Computed values

SnSrNa2Se4 [I-42m]
functional: PET-MAD-S 1.6 (machine-learned potential)
remark: without LO-TO splitting
highest optical phonon frequency at Γ: 231 cm-1

GeO [Pca21]
functional: r2SCAN+rVV10
remark: without LO-TO splitting
highest optical phonon frequency at Γ: 582 cm-1